Computed values

Crystal	Space group	Method	Remark	Formation energy by the RPA [eV per atom]
Ti4MoOs3	Im-3m	the RPA on formation and cohesion (on r2SCAN's orbitals)	from hcp Ti	-0.53
Al<sub>5</sub>Co<sub>2</sub>Ta	I4/mmm, no. 139	the RPA on formation and cohesion (on r2SCAN's orbitals)	from ferromagnetic hcp Co	-0.421
La<sub>3</sub>Sn	P6<sub>3</sub>/mmc, no. 194	the RPA on formation and cohesion (on r2SCAN's orbitals)	from white Sn	-0.48